Within DFT (r2SCAN), WFe$_5$Pt$_6$ (Cmmm, No. 65) is found to have a states at the Fermi level per eV per atom of its element (W 5d) of 0.86, a states at the Fermi level per eV per atom of its element (Fe 3d) of 0.60 and a states at the Fermi level per eV per atom of its element (Pt 5d) of 0.25.
Within DFT (r2SCAN), La$_5$Sc$_4$Ga$_4$ (I4/m, No. 87) is found to have a states at the Fermi level per eV per atom of its element (La 5d) of 0.97, a states at the Fermi level per eV per atom of its element (La 4f) of 0.083, a states at the Fermi level per eV per atom of its element (Sc 3d) of 0.69, a states at the Fermi level per eV per atom of its element (Ga 4s) of 0.021 and a states at the Fermi level per eV per atom of its element (Ga 4p) of 0.32.
K$_3$LaF$_7$ (Cm, No. 8) was studied in DFT (r2SCAN), where its states at the Fermi level per eV per atom of its element (La 5d) equals 0.004, its states at the Fermi level per eV per atom of its element (La 4f) equals 0.004 and its states at the Fermi level per eV per atom of its element (F 2p) equals 0.23.
pyrite-type MnTe$_2$ was studied in r2SCAN+rVV10, where its states at the Fermi level per eV per atom of its element (Mn 3d) equals 0.047, its states at the Fermi level per eV per atom of its element (Te 5s) equals 0.001 and its states at the Fermi level per eV per atom of its element (Te 5p) equals 0.046.
Gd$_2$YMg$_3$AuGa$_2$ (Amm2, No. 38) was studied in DFT (r2SCAN), where its states at the Fermi level per eV per atom of its element (Gd 5d) equals 0.57, its states at the Fermi level per eV per atom of its element (Gd 4f) equals 0.024, its states at the Fermi level per eV per atom of its element (Y 4d) equals 0.65, its states at the Fermi level per eV per atom of its element (Au 5d) equals 0.027, its states at the Fermi level per eV per atom of its element (Ga 4s) equals 0.010 and its states at the Fermi level per eV per atom of its element (Ga 4p) equals 0.40.
Within r2SCAN+rVV10, AgMgIn$_4$Se$_8$ (R3m, No. 160) is found to have a states at the Fermi level per eV per atom of its element (Ag 4d) of 1.15, a states at the Fermi level per eV per atom of its element (In 5s) of 0.011, a states at the Fermi level per eV per atom of its element (In 5p) of 0.029 and a states at the Fermi level per eV per atom of its element (Se 4p) of 1.05.
Within DFT (r2SCAN), Mg$_8$Ir$_2$Ag (C2/m, No. 12) is found to have a states at the Fermi level per eV per atom of its element (Ir 5d) of 0.31 and a states at the Fermi level per eV per atom of its element (Ag 4d) of 0.029.
Within DFT (r2SCAN), Sc$_3$Pd$_4$P$_4$ (Immm, No. 71) is found to have a states at the Fermi level per eV per atom of its element (Sc 3d) of 0.40, a states at the Fermi level per eV per atom of its element (Pd 4d) of 0.19 and a states at the Fermi level per eV per atom of its element (P 3p) of 0.19.
Within DFT (r2SCAN), Ni3ZnGa3 (R-3m) is found to have a states at the Fermi level per eV per atom of its element (Ni 3d) of 0.60, a states at the Fermi level per eV per atom of its element (Zn 3d) of 0.015, a states at the Fermi level per eV per atom of its element (Ga 4s) of 0.057 and a states at the Fermi level per eV per atom of its element (Ga 4p) of 0.37.
Within DFT (r2SCAN), CaMnAs$_2$ (P4/nmm, No. 129) is found to have a states at the Fermi level per eV per atom of its element (Ca 3d) of 0.20, a states at the Fermi level per eV per atom of its element (Mn 3d) of 0.024, a states at the Fermi level per eV per atom of its element (As 4s) of 0.014 and a states at the Fermi level per eV per atom of its element (As 4p) of 0.20.
Within DFT (r2SCAN), V2RuRh (Amm2) is found to have a states at the Fermi level per eV per atom of its element (V 3d) of 0.74, a states at the Fermi level per eV per atom of its element (Ru 4d) of 0.38 and a states at the Fermi level per eV per atom of its element (Rh 4d) of 0.24.
Within DFT (r2SCAN), Mg$_3$RhIn (Cmcm, No. 63) is found to have a states at the Fermi level per eV per atom of its element (Rh 4d) of 0.35, a states at the Fermi level per eV per atom of its element (In 5s) of 0.036 and a states at the Fermi level per eV per atom of its element (In 5p) of 0.66.